rhombohedral PaOICl in R3m; r²SCAN+rVV10; sizes of spin moments (with spin-orbit coupling, Pa) 0.59 μB; net spin moment (with spin-orbit coupling) 0.93 μB per formula unit
orthorhombic NpO2(IO3) in Pna21; DFT (r2SCAN); sizes of spin moments (with spin-orbit coupling, Np) 1.47 μB; net spin moment (with spin-orbit coupling) 1.88 μB per formula unit
GdScS2I2 in Pmm2; r²SCAN+rVV10; sizes of spin moments (with spin-orbit coupling, Gd) 6.93 μB
monoclinic RbPuIrO6 in C2/m; r²SCAN+U; sizes of spin moments (with spin-orbit coupling, Ir) 0.63 μB; net spin moment (with spin-orbit coupling) 0.78 μB per formula unit
tetragonal Ca2CoSn8 in P4/mmm; DFT (r2SCAN); sizes of spin moments (with spin-orbit coupling, Co) 0.54 μB
CmPdBi in F-43m; r²SCAN+rVV10; sizes of spin moments (with spin-orbit coupling, Cm) 6.66 μB
tetragonal PbFe2F8 in I-42m; r²SCAN+U; sizes of spin moments (with spin-orbit coupling, Fe) 4.02 μB
tetragonal HgCoBr4 in P-42c; r²SCAN+U+rVV10; sizes of spin moments (with spin-orbit coupling, Co) 2.60 μB; net spin moment (with spin-orbit coupling) 3.00 μB per formula unit
Ba3AgBi6Se13 in P21/m; r²SCAN+rVV10; sizes of spin moments (with spin-orbit coupling, Ag) 0.16 μB; net spin moment (with spin-orbit coupling) 0.89 μB per formula unit
orthorhombic Pb2HgNpO8 in Cmmm; DFT (r2SCAN); sizes of spin moments (with spin-orbit coupling, Np) 0.92 μB
orthorhombic La2GdMg3Ir2Pd in Amm2; DFT (r2SCAN); sizes of spin moments (with spin-orbit coupling, Gd) 7.07 μB; net spin moment (with spin-orbit coupling) 7.33 μB per formula unit
trigonal Li2NpBr6 in P-31m; r²SCAN+rVV10; sizes of spin moments (with spin-orbit coupling, Np) 2.82 μB; net spin moment (with spin-orbit coupling) 2.88 μB per formula unit
TaMoPt2 in I4/mmm; DFT (r2SCAN); sizes of spin moments (with spin-orbit coupling, Mo) 0.35 μB; net spin moment (with spin-orbit coupling) 0.46 μB per formula unit
trigonal KOsTeO6 in P312; DFT (r2SCAN); sizes of spin moments (with spin-orbit coupling, Os) 1.24 μB
tetragonal Fr2AgNiF6 in I4/mmm; r²SCAN+U; sizes of spin moments (with spin-orbit coupling, Ag) 0.48 μB; sizes of spin moments (with spin-orbit coupling, Ni) 1.63 μB; net spin moment (with spin-orbit coupling) 1.00 μB per formula unit
YbNi5 in P6/mmm; DFT (r2SCAN); sizes of spin moments (with spin-orbit coupling, Yb) 0.32 μB; sizes of spin moments (with spin-orbit coupling, Ni) 0.54 μB; net spin moment (with spin-orbit coupling) 2.64 μB per formula unit
tetragonal CeAu4Cd2 in I4/mmm; DFT (r2SCAN); sizes of spin moments (with spin-orbit coupling, Ce) 0.97 μB
tetragonal NbCoPt2 in P4/mmm; DFT (r2SCAN); sizes of spin moments (with spin-orbit coupling, Co) 1.64 μB
FeSnRuO6 in P42nm; r²SCAN+U; sizes of spin moments (with spin-orbit coupling, Fe) 3.97 μB; sizes of spin moments (with spin-orbit coupling, Ru) 1.53 μB; net spin moment (with spin-orbit coupling) 2.01 μB per formula unit
rhombohedral Na4Cr3NpS8 in R-3m; DFT (r2SCAN); sizes of spin moments (with spin-orbit coupling, Cr) 2.96 μB; sizes of spin moments (with spin-orbit coupling, Np) 3.14 μB
orthorhombic LiBaNpSe3 in Cmcm; r²SCAN+rVV10; sizes of spin moments (with spin-orbit coupling, Np) 3.58 μB; net spin moment (with spin-orbit coupling) 3.88 μB per formula unit
monoclinic MnCu2Au2 in C2/m; DFT (r2SCAN); sizes of spin moments (with spin-orbit coupling, Mn) 4.09 μB; net spin moment (with spin-orbit coupling) 4.25 μB per formula unit
MnScInTe3 in Cmcm; r²SCAN+rVV10; sizes of spin moments (with spin-orbit coupling, Mn) 4.14 μB
monoclinic LiPtBr4 in P21/c; r²SCAN+rVV10; sizes of spin moments (with spin-orbit coupling, Pt) 0.47 μB